Crystal	Space group	Theory	Hole effective mass (harmonic mean over directions) [mₑ]	Voigt–Reuss–Hill shear modulus [GPa]	Isotropic Young's modulus in the Voigt–Reuss–Hill (VRH) scheme [GPa]	Poisson's ratio (Voigt–Reuss–Hill average)
GaAl2Te3	C2/m	HSE06+D3(BJ)	0.426	17.59	43.78	0.244